Simulation summary

Cu$_3$NiW$_2$Ti$_3$ (I4mm)
functional: r2SCAN
cell volume V (Z = 2): 250.7 Å³

CrRbCs$_2$F$_7$ (Cmmm)
functional: PBE+U
cell volume V (Z = 4): 895.4 Å³

FeNi3Si8 (Cmmm)
functional: r2SCAN
cell volume V: 306.4 Å³
number of atoms in the cell: 24
volume per atom: 12.77 Å³

SnCs$_2$I$_6$ double perovskite
functional: PBEsol
cell volume V: 1540 Å³
number of formula units Z: 4

PdCs$_2$I$_2$F$_4$ (C2/m)
functional: PBE
remark: doubtful: the cell may not be fully relaxed
cell volume V: 576.6 Å³
number of formula units Z: 2

KVO3 (Pma2)
functional: r2SCAN
cell volume V (Z = 2): 163.5 Å³

Al2Rh4O9 (P-3c1)
functional: HSE06
cell volume V: 294.3 Å³
number of atoms in the cell: 30

Ba3SrZr2Hf2O12 (I4mm)
functional: SevenNet-0 (machine-learned potential)
cell volume V: 598.6 Å³
number of formula units Z: 2

OsO4 (C2/c)
functional: vdW-DF2
cell volume V (Z = 4): 337.8 Å³
volume per atom: 16.89 Å³

ReMgN$_3$ (P2$_1$)
functional: r2SCAN
cell volume V (Z = 2): 176.7 Å³

Fe$_4$VNb$_3$Sb$_4$ (P-43m)
functional: PET-OMat-S (machine-learned potential)
cell volume V: 208.2 Å³
number of atoms in the cell: 12
volume per atom: 17.35 Å³

HgCd$_2$MgTe$_4$ (Cm)
functional: PBE
cell volume V: 574.9 Å³
number of formula units Z: 2
volume per atom: 35.93 Å³

RuHf$_2$ (P4/mmm)
functional: PBEsol
cell volume V (6 atoms): 108.4 Å³
volume per atom: 18.07 Å³

fluorite-type ScH$_2$ (Fm-3m)
functional: rev-vdW-DF2
cell volume V (Z = 4): 107.5 Å³

chalcopyrite CuBTe$_2$
functional: HSE06
cell volume V (Z = 4): 346.6 Å³

Co$_2$RuTa (I4/mmm)
functional: PBEsol
cell volume V (8 atoms): 100.5 Å³
volume per atom: 12.56 Å³